First-principles data

At the PBE+U level, In4Gd2Sr6O15 (space group #5) shows a unit cell volume (54 atoms) of 899.1 Å³.